DFT results

## SnO2 (100) (P4_2/mnm) deposited on TbN (100) (Fm-3m)
r2SCAN+rVV10 with HSE06 band edges results
remark: 4f levels left out
valence band offset ΔE_v (positive if lower in TbN): -3.17 eV
conduction band offset ΔE_c (positive if lower in TbN): -1.05 eV

## MnF2 (100) (P4_2/mnm) deposited on SrBiO3 (010) (P2_1/c)
r2SCAN+rVV10 with HSE06 band edges results
valence band offset ΔE_v (positive if lower in SrBiO3): -1.11 eV
conduction band offset ΔE_c (positive if lower in SrBiO3): 2.61 eV

## BaF2 (110) (Fm-3m) deposited on Cs2GeF6 (110) (Fm-3m)
r2SCAN+rVV10 with HSE06 band edges results
valence band offset ΔE_v (positive if lower in Cs2GeF6): 0.943 eV
conduction band offset ΔE_c (positive if lower in Cs2GeF6): 0.985 eV

## SrBi2Ta2O9 (100) (Cmc2_1) deposited on Ag2ZnSnS4 (001) (I-42m)
r2SCAN+rVV10 with HSE06 band edges results
valence band offset ΔE_v (positive if lower in Ag2ZnSnS4): -2.63 eV
conduction band offset ΔE_c (positive if lower in Ag2ZnSnS4): -0.221 eV

## HfO2 (001) (P4_2/nmc) deposited on Si3Ge (110) (P-4m2) [diamond structure (100)]
r2SCAN+rVV10 with HSE06 band edges results
valence band offset ΔE_v (positive if lower in Si3Ge): -4.61 eV
conduction band offset ΔE_c (positive if lower in Si3Ge): 0.87 eV

## Aea2 Si2CN4(100) on F-43m InAs(110)
r2SCAN+rVV10 with HSE06 band edges results
valence band offset ΔE_v (positive if lower in InAs): -1.70 eV
conduction band offset ΔE_c (positive if lower in InAs): 3.78 eV

## AlGaN2 (100) (Pmc2_1) [wurtzite (11-20)] deposited on InPO4 (011) (Cmcm)
r2SCAN+rVV10 with HSE06 band edges results
valence band offset ΔE_v (positive if lower in InPO4): 1.18 eV
conduction band offset ΔE_c (positive if lower in InPO4): 1.04 eV

## GeAsSe (001) (Pnna) deposited on LiZnN (110) (F-43m)
r2SCAN+rVV10 with HSE06 band edges results
valence band offset ΔE_v (positive if lower in LiZnN): -1.29 eV
conduction band offset ΔE_c (positive if lower in LiZnN): -0.911 eV

## Fm-3m Cs2SnCl6(110) on F-43m GaSb(110)
r2SCAN+rVV10 with HSE06 band edges results
valence band offset ΔE_v (positive if lower in GaSb): -3.72 eV
conduction band offset ΔE_c (positive if lower in GaSb): -0.415 eV

## BaAgSb (10-10) (P6_3/mmc) deposited on YPtSb (100) (F-43m)
r2SCAN+rVV10 with HSE06 band edges results
valence band offset ΔE_v (positive if lower in YPtSb): 0.24 eV
conduction band offset ΔE_c (positive if lower in YPtSb): -0.05 eV

## CuGaSe2 (110) (I-42d) deposited on GaP (110) (F-43m)
r2SCAN+rVV10 with HSE06 band edges results
valence band offset ΔE_v (positive if lower in GaP): 0.156 eV
conduction band offset ΔE_c (positive if lower in GaP): -0.693 eV

## MgCl2 (0001) (P-3m1) deposited on Ba4Ta2O9 (0001) (P6_3/m)
r2SCAN+rVV10 with HSE06 band edges results
valence band offset ΔE_v (positive if lower in Ba4Ta2O9): -4.47 eV
conduction band offset ΔE_c (positive if lower in Ba4Ta2O9): -3.07 eV